Calculated properties

Compound & Symmetry & Case & Functional & Remark & Result & experimental value \\
\hline
GdScCl6 & R-3 & - & r²SCAN & - & volume 26.9 Å³/atom & - \\
zinc-blende GaSb & F-43m & - & PBEsol on HSE06 bands + spin-orbit coupling & - & electron mobility at 300 K (mean over directions) 34230 cm²/(V s); electron mobility at 300 K (along the stress) 34230 cm²/(V s); electron mobility at 300 K (across the stress, on average) 34230 cm²/(V s); hole mobility at 300 K (mean over directions) 936.1 cm²/(V s); hole mobility at 300 K (along the stress) 936.1 cm²/(V s); hole mobility at 300 K (across the stress, on average) 936.1 cm²/(V s) & electron mobility 0.5 m²/(V s) (300 K, pure), hole mobility 1400 cm²/(V s) (sphalerite, 298 K) \\
Ac$_{2}$Zr$_{3}$O$_{9}$ & #51 & - & r²SCAN & - & density 6.85 g/cm³; energy above competing phases 29 meV/atom; cohesive energy 7.28 eV/atom & - \\
CaGa2As2 & R-3m & - & GGA-PBE & - & density 4.62 g/cm³; energy above competing phases -23 meV/atom; cohesive energy 3.26 eV/atom; states at Fermi level 0.015 per eV per atom & CaGa2As2 (trigonal): density 4.793 g/cm³ (200 K, calculated from X-ray cell) \\
CsCl-type CoAl & - & external pressure of 6 GPa & LDA & - & density of states within about 0.2 eV of the Fermi level 0.366 states/eV per atom; mean Fermi velocity 3.182 10⁵ m/s & - \\
CaPb3Te4 & Pm-3m & - & PBEsol, Reuss's bound at 300 K & - & Reuss bulk modulus at 300 K by PBEsol 42 GPa & - \\
Hf$_{3}$InB & #221 & - & GGA-PBE & - & net moment 0.00 μB/atom & - \\
LiTlCoS$_{2}$ & #66 & - & r²SCAN & - & density 5.38 g/cm³; energy above competing phases 28 meV/atom; cohesive energy 3.62 eV/atom & - \\
fcc Ca & #225 & - & r²SCAN & - & density of states within about 0.2 eV of the Fermi level 1.176 states/eV per atom; mean Fermi velocity 4.595 10⁵ m/s; Drude plasma energy (mean over directions) 4.629 eV; resistivity times mean free path, ρλ (mean over directions) 12.84 10⁻¹⁶ Ω m² & - \\
Y$_{2}$AgSi$_{3}$ & #187 & - & the learned potential PET-MAD, at its own relaxed structure and not DFT's & - & volume in a learned potential, at its own relaxed structure 19.98 Å³ per atom; formation energy in a learned potential, at its own relaxed structures -0.590 eV per atom; energy above rivals in a learned potential, at its own relaxed structures 63 meV per atom & - \\
CaMg$_{2}$Ag & #62 & - & r²SCAN & - & net moment 0.00 μB/atom & - \\
La$_{2}$CuFeO$_{6}$ & #148 & - & r2SCAN+U & - & energy above competing phases -6 meV/atom & - \\
Ra$_{3}$MoO$_{6}$ & #12 & - & HSE & - & theoretical band gap 3.19 eV & - \\
zinc-blende ZnTe & - & - & GGA-PBEsol & - & theoretical smallest direct gap 1.228 eV & band gap 2.2 eV (approximate) \\
PN$_{3}$S$_{2}$Cl$_{4}$ & #1 & - & r2SCAN+D4 & - & density 2.05 g/cm³; energy above competing phases 284 meV/atom & - \\
LiI & C2/c & - & GGA-PBE & - & shear modulus 2.5 GPa & LiI (NaCl structure, Fm-3m): shear modulus 10.89 GPa (polycrystal, 298 K, Voigt-Reuss-Hill average of single-crystal constants, from single-crystal elastic constants) \\
PCl$_{5}$ & #87 & - & r2SCAN+D4 & - & energy of formation -0.80 eV/atom & PCl5 (tetragonal, P4/n): formation enthalpy -463.2 kJ/mol, or -0.8001 eV/atom (298 K) \\
La$_{2}$Ir$_{3}$Si & #166 & - & r²SCAN & - & net moment 0.00 μB/atom & - \\
Ca$_{3}$Hf$_{3}$Cd$_{2}$C$_{2}$ & #115 & under biaxial strain of +1.5% in the (001) plane & GGA-PBEsol & - & energy relative to the unstrained cell 4.665 meV/atom; mean in-plane stress, positive in tension 2.359 GPa & - \\
AuBr & #63 & - & r2SCAN+D4 & - & density of states within about 0.2 eV of the Fermi level 0.177 states/eV per atom; mean Fermi velocity 3.437 10⁵ m/s & - \\
MoSeTe & #31 & two-dimensional crystal, 3-layer & PBE+D3(BJ) & - & cleavage energy 0.63 J/m2 & - \\
cubic RuTe$_{2}$ & - & - & GGA-PBEsol & - & density 9.131 g/cm³; mean distance to the nearest neighbour 2.637 Å; lattice constant a 6.376 Å; mean distance from the Te site to its 4 nearest neighbours 2.686 Å & density 9.066 g/cm³ (pyrite), a = 6.403 Å (pyrite) \\
LaTe & #194 & - & r²SCAN & doubtful & mean Fermi velocity 3.923 10⁵ m/s & - \\
MnSiF$_{6}$ & #149 & - & r2SCAN+U & - & lead of parallel spins over the best other order -1 meV per magnetic atom & - \\
(10$\bar{1}$0)-oriented wurtzite ZnSe surface & - & 6.9 Å thick film & GGA-PBE & - & surface ionization energy 5.62 eV & ZnSe (F-43m): surface ionisation energy 6.82 eV (vacuum-cleaved surface) \\
MnI$_{2}$ & #122 & - & r2SCAN+U & - & volume 41.9 Å³/atom & - \\
KO$_{3}$Br & #160 & biaxially strained by +3.6% in the (0001) plane, cell otherwise fixed & GLLB-SC & - & theoretical smallest direct gap 6.185 eV & - \\
1T-SnSe$_{2}$ & #164 & two-dimensional crystal, 1 ML & LDA & - & cleavage energy 0.22 J/m2 & - \\
CsCl-type RbBr & Pm-3m & - & r2SCAN+rVV10 & - & net moment 0.00 μB/atom & - \\
Co$_{2}$(OH)$_{3}$Br & #166 & - & GGA-PBE & - & energy of formation -0.78 eV/atom & - \\
Pd$_{2}$OF$_{2}$ & #15 & - & r²SCAN & - & density 6.14 g/cm³; energy above competing phases 292 meV/atom; cohesive energy 3.35 eV/atom & - \\
TaAl & #123 & neutral N interstitial (N$_{i}$), 32-site supercell, μ_Ta at the Ta-rich limit & GGA-PBEsol & - & defect formation energy -0.49 eV & - \\